Simulation summary

r²SCAN gives La5Ni2Pd5 (C2/m) an elastic stiffness C46 of -5.7 GPa.
r²SCAN+U+rVV10 gives RbCrCl3 (C2/c) an elastic stiffness C46 of -0.6 GPa.
r²SCAN gives Ag5Al4 (C2/m) an elastic stiffness C11 of 131 GPa, an elastic stiffness C12 of 84.7 GPa, an elastic stiffness C13 of 81.2 GPa, an elastic stiffness C22 of 142 GPa, an elastic stiffness C23 of 88.0 GPa and an elastic stiffness C33 of 149 GPa.
r²SCAN+U and PBEsol+U predicts that Ce3BeCrS7 (P63) has an elastic stiffness C11 of 104 GPa, an elastic stiffness C12 of 30.8 GPa, an elastic stiffness C13 of 39.4 GPa, an elastic stiffness C33 of 83.8 GPa and an elastic stiffness C44 of 36.7 GPa.
r²SCAN gives MnTiVSe4 (Cm) an elastic stiffness C46 of -1.0 GPa.
r²SCAN+rVV10 predicts that CsCu2ICl2 (P21/m) has an elastic stiffness C46 of 1.6 GPa.
r²SCAN predicts that Nb3ZnC (Cmcm) has an elastic stiffness C44 of 85.7 GPa, an elastic stiffness C55 of 119 GPa and an elastic stiffness C66 of 149 GPa.
r²SCAN gives MgTi2O5 (Cmc21) an elastic stiffness C44 of 74.3 GPa, an elastic stiffness C55 of 103 GPa and an elastic stiffness C66 of 45.6 GPa.
r²SCAN+U+rVV10 predicts that CsFeI3 (C2/c) has an elastic stiffness C11 of 31.3 GPa, an elastic stiffness C12 of 10.3 GPa, an elastic stiffness C13 of 6.7 GPa, an elastic stiffness C22 of 30.5 GPa, an elastic stiffness C23 of 6.6 GPa and an elastic stiffness C33 of 35.1 GPa.
r²SCAN+U predicts that Fe2Ti3W(PO4)6 (P1) has an elastic stiffness C24 of -0.1 GPa, an elastic stiffness C25 of -4.0 GPa, an elastic stiffness C26 of -20.4 GPa, an elastic stiffness C34 of -15.1 GPa, an elastic stiffness C35 of -10.4 GPa and an elastic stiffness C36 of -8.7 GPa.